{"compound": "rhombohedral B2SeS", "space_group": "R3m, rhombohedral", "method": "HSE06+D3", "net magnetic moment per formula unit [μB]": 0.00}
{"compound": "MnFeCoAl", "space_group": "F-43m", "method": "RPBE", "net magnetic moment per formula unit [μB]": 3.01}
{"compound": "Ni7Sn", "space_group": "P-6m2", "method": "DFT-LDA", "net magnetic moment per formula unit [μB]": 1.90}
{"compound": "monoclinic Ba2MnO3", "space_group": "C2/c, monoclinic", "method": "r2SCAN meta-GGA", "net magnetic moment per formula unit [μB]": 0.00}
{"compound": "γ-Ni2SiO4", "method": "mBJ", "remark": "other calculations of this phase find no net moment", "net magnetic moment per formula unit [μB]": 4.00}
{"compound": "Ta2MoFe6", "space_group": "R-3m", "method": "r2SCAN meta-GGA", "net magnetic moment per formula unit [μB]": 14.34}
{"compound": "trigonal FeCl3", "space_group": "P312, trigonal", "method": "DFT (PBEsol)", "remark": "other calculations of this phase find no net moment", "net magnetic moment per formula unit [μB]": 4.99}
{"compound": "trigonal In2GeSiO6", "space_group": "P312, trigonal", "method": "HSE06 hybrid DFT", "net magnetic moment per formula unit [μB]": 0.00}
{"compound": "hexagonal DyCd2", "space_group": "P6/mmm, hexagonal", "method": "PBEsol+U+SOC", "remark": "other calculations of this phase find no net moment", "net magnetic moment per formula unit [μB]": 5.30}
{"compound": "orthorhombic CrO(PO4)", "space_group": "Pnma, orthorhombic", "method": "r2SCAN meta-GGA", "net magnetic moment per formula unit [μB]": 0.00}
{"compound": "tetragonal Sr2MnO4", "space_group": "I4/mmm, tetragonal", "method": "r2SCAN-L", "remark": "not the ground state", "net magnetic moment per formula unit [μB]": 3.00}
{"compound": "CaTi2O5", "space_group": "Pmmn", "method": "HSE06 hybrid DFT", "net magnetic moment per formula unit [μB]": 0.00}
{"compound": "fluorite-type LuH2", "space_group": "Fm-3m, cubic", "method": "r2SCAN meta-GGA", "net magnetic moment per formula unit [μB]": 0.00}
{"compound": "tetragonal FeCoCu2Be3", "space_group": "I4mm, tetragonal", "method": "r2SCAN meta-GGA", "remark": "the magnetic order is undecided", "net magnetic moment per formula unit [μB]": 4.21}
{"compound": "monoclinic RhVO4", "space_group": "P2_1, monoclinic", "method": "r2SCAN+rVV10", "net magnetic moment per formula unit [μB]": 0.00}
{"compound": "cubic Mn4RhPt", "space_group": "F-43m, cubic", "method": "DFT (PBEsol)", "remark": "not the ground state", "net magnetic moment per formula unit [μB]": 4.00}